Calculated properties

| crystal | space group | theory | result |
|---|---|---|---|
| aluminum antimonide | - | DFT (PBE) | unit cell volume (8 atoms) 240.8 Å³ |
| LaScVAsO₈ | I-4m2, tetragonal | DFT (r2SCAN) | unit cell volume (24 atoms) 322.6 Å³ |
| orthorhombic palladium monogermanide | - | PET-OMAD-S (machine-learned potential) | unit cell volume (8 atoms) 126.5 Å³; volume per atom 15.81 Å³ |
| inverse spinel magnesium gallate | Imma, orthorhombic | DFT (PBEsol) | unit cell volume 284.6 Å³; number of atoms in the cell 28 |
| RuNiGeSi | Pm, monoclinic | SevenNet-0 (machine-learned potential) | unit cell volume 109.9 Å³; number of formula units Z 2 |
| Cu₂InAlTe₄ | I-42m, tetragonal | PET-OMAD-S+D3(BJ) (machine-learned potential) | unit cell volume (16 atoms) 436.8 Å³ |
| Ag2HfVO5 | P-3 | r2SCAN+U | unit cell volume (72 atoms) 1161 Å³; volume per atom 16.12 Å³ |
| Ca6SiGeN2 | Fm-3m | DFT (r2SCAN) | unit cell volume 877.7 Å³; number of formula units Z 4 |
| CuPd₃F₉ | Cc, monoclinic | r2SCAN+U | unit cell volume (52 atoms) 760.8 Å³; volume per atom 14.63 Å³ |
| La₂ScAlO₆ | P4/mbm, tetragonal | SevenNet-0 (machine-learned potential) | unit cell volume (20 atoms) 244.8 Å³; volume per atom 12.24 Å³ |
| MgAuN | F-43m | PET-OMat-S (machine-learned potential) | unit cell volume 174.0 Å³; number of formula units Z 4 |
| CaAcF₅ | I4₁md, tetragonal | DFT (r2SCAN) | unit cell volume 385.0 Å³; number of atoms in the cell 28; volume per atom 13.75 Å³ |